Simulation summary

According to DFT (LDA), a (10-10) slab of RhCo2NiAl4 (R-3m) (5.9-Å-thick slab) has an average DOS within approximately ±0.2 eV of the Fermi level of 0.433 states/eV per atom and a highest spin magnetic moment among all atomic sites of 0.008 μ_B.

According to BLYP, Rh3PtCu4 (P2/m) (under 12 GPa pressure) has an average DOS within approximately ±0.2 eV of the Fermi level of 0.818 states/eV per atom.

At the DFT-PBEsol level, a (11-20) slab of HoCd2 (P6/mmm) (4.9-Å-thick slab) (remark: doubtful) shows an average DOS within approximately ±0.2 eV of the Fermi level of 3.371 states/eV per atom and a DOS spin polarization near EF of -63.30 %.

According to DFT (r2SCAN), KMnSe2 (I-4m2) has an average DOS within approximately ±0.2 eV of the Fermi level of 0.391 states/eV per atom, an average Fermi velocity of 3.631 10⁵ m/s, a DOS spin polarization near EF of 100 % and a highest spin magnetic moment among all atomic sites of 4.060 μ_B.

At the r²SCAN+rVV10 level, Sc6RuSe2 (P-62m) shows an average DOS within approximately ±0.2 eV of the Fermi level of 0.908 states/eV per atom.

According to hybrid DFT (HSE06), 211 MAX phase Ta2AlC (under 5 GPa pressure) has an average DOS within approximately ±0.2 eV of the Fermi level of 0.270 states/eV per atom.

According to MVS, WC-type niobium mononitride has an average DOS within approximately ±0.2 eV of the Fermi level of 0.068 states/eV per atom.

According to DFT-PBEsol, a (10-10) slab of Zr6PdSe2 (P-62m) (6.4-Å-thick slab) has an average DOS within approximately ±0.2 eV of the Fermi level of 1.455 states/eV per atom.

According to PBEsol+U+SOC, TlMnOSe (P4/nmm) has an average DOS within approximately ±0.2 eV of the Fermi level of 0.493 states/eV per atom, a highest spin magnetic moment among all atomic sites of 4.351 μ_B and a maximum absolute site-resolved orbital moment m_orb of 0.015 μ_B.

At the BEEF-vdW level, BaIrGa2 (R-3m) shows an average DOS within approximately ±0.2 eV of the Fermi level of 0.716 states/eV per atom and an average Fermi velocity of 5.089 10⁵ m/s.

According to DFT-PBEsol, Mn3Fe2Pd (P3m1) (in the Mn3Fe2Ni lattice) has an average DOS within approximately ±0.2 eV of the Fermi level of 1.228 states/eV per atom, a DOS spin polarization near EF of -11.51 %, a GH of 169.0 GPa, an aggregate Young's modulus Y (VRH) of 439.1 GPa, an elastic tensor component C11 of 689.4 GPa and an elastic tensor component C12 of 273.6 GPa.

At the DFT-PBEsol level, the (001) surface of Ag4Zn (C2/m) (9.0 Å film) (remark: doubtful) shows an average DOS within approximately ±0.2 eV of the Fermi level of 0.296 states/eV per atom.

According to AM05, PtNi2Cu3 (P-6m2) has an average DOS within approximately ±0.2 eV of the Fermi level of 0.804 states/eV per atom.

According to LDA (VWN), SrCo4P3 (P4/mmm) (in the SrRh4P3 lattice) has an average DOS within approximately ±0.2 eV of the Fermi level of 0.864 states/eV per atom.

According to DFT-PBEsol, a (010) slab of CaMg5Cu2 (Immm) (12.3-Å-thick slab) (remark: doubtful) has an average DOS within approximately ±0.2 eV of the Fermi level of 0.596 states/eV per atom.

At the DFT-PBEsol level, Sb6TeSe3 (Pm) (biaxial ε∥ = +1.2%, (100) plane) shows an average DOS within approximately ±0.2 eV of the Fermi level of 0.418 states/eV per atom, a strain energy Es of 1.652 meV per atom and an avg. in-plane stress (+ = tension) of 0.927 GPa.

At the DFT (LDA) level, Zr2TiHfN4 (P3m1) shows an average DOS within approximately ±0.2 eV of the Fermi level of 0.277 states/eV per atom.

At the DFT (r2SCAN) level, TaRu (Pnma) shows an average DOS within approximately ±0.2 eV of the Fermi level of 0.774 states/eV per atom.

According to vdW-DF2, HfTa2Te6 (C2/m) has an average DOS within approximately ±0.2 eV of the Fermi level of 0.595 states/eV per atom.

At the AM05 level, ScMgAu2 (P4/mmm) shows an average DOS within approximately ±0.2 eV of the Fermi level of 0.487 states/eV per atom.

At the mBEEF level, Mn2RuAuSb2 (P-4m2) shows an average DOS within approximately ±0.2 eV of the Fermi level of 0.563 states/eV per atom, a DOS spin polarization near EF of 10.21 % and a highest spin magnetic moment among all atomic sites of 4.063 μ_B.

At the optPBE-vdW level, Sc2CuSn (P4/mmm) shows an average DOS within approximately ±0.2 eV of the Fermi level of 0.876 states/eV per atom and an average Fermi velocity of 2.521 10⁵ m/s.

According to DFT (r2SCAN), ScCrW4 (Cm) has an average DOS within approximately ±0.2 eV of the Fermi level of 0.685 states/eV per atom.

At the optB88-vdW level, the (001) surface of Pt3Cu4 (I4/mmm) (12.1 Å film) shows an average DOS within approximately ±0.2 eV of the Fermi level of 0.653 states/eV per atom.

According to rev-vdW-DF2, L12 VRh3 (under uniaxial strain of -1.5% in the [111] direction) has an average DOS within approximately ±0.2 eV of the Fermi level of 0.605 states/eV per atom, an average Fermi velocity of 4.841 10⁵ m/s, a strain energy Es of 4.829 meV per atom and a stress along the uniaxial loading direction (positive for tension) of -7.654 GPa.

At the DFT (r2SCAN) level, dinickel germanide (P4/nmm) (biaxial ε∥ = -1%, (001) plane) (remark: doubtful: the average over energy may be far from the value at the Fermi level itself, and can even change the other way) shows an average DOS within approximately ±0.2 eV of the Fermi level of 0.255 states/eV per atom.

At the DFT-PBEsol level, V3WC4 (P4/mmm) shows an average DOS within approximately ±0.2 eV of the Fermi level of 0.522 states/eV per atom, an elastic tensor component C11 of 622.8 GPa, an elastic tensor component C12 of 258.4 GPa, an elastic tensor component C13 of 137.7 GPa and an elastic tensor component C44 of 188.6 GPa.

According to r²SCAN+SOC, VCoGe2 (P4/nmm) has an average DOS within approximately ±0.2 eV of the Fermi level of 0.696 states/eV per atom.

At the DFT (r2SCAN) level, Sc3As2S (P-3m1) (+3.6% biaxial strain in (0001), no Poisson relaxation) shows an average DOS within approximately ±0.2 eV of the Fermi level of 0.333 states/eV per atom, a strain energy Es of 32.78 meV per atom and an avg. in-plane stress (+ = tension) of 6.880 GPa.

According to BEEF-vdW, Ge3Sn4C3 (R3m) has an average DOS within approximately ±0.2 eV of the Fermi level of 0.329 states/eV per atom.

According to DFT (r2SCAN), NaSe3 (Imm2) has an average DOS within approximately ±0.2 eV of the Fermi level of 0.306 states/eV per atom and an average Fermi velocity of 4.616 10⁵ m/s.

At the AM05 level, RuCoPt2Al6 (P3m1) shows an average DOS within approximately ±0.2 eV of the Fermi level of 0.572 states/eV per atom.